Calculated properties

Within r²SCAN, tetragonal Ba₂HfTe₂S₂ [I4/mmm] is found to have a r2SCAN gap without SOC of 0.46 eV.
NaTlZn2F6 [P4/mmm] was studied in r²SCAN, where its r2SCAN gap without SOC equals 4.45 eV.
Within r²SCAN, orthorhombic Tl₂MgO₄ [Imma] is found to have a r2SCAN gap without SOC of 0.16 eV.
orthorhombic TiO(SO₄)·H₂O [P2₁2₁2₁] was studied in r²SCAN, where its r2SCAN gap without SOC equals 3.06 eV.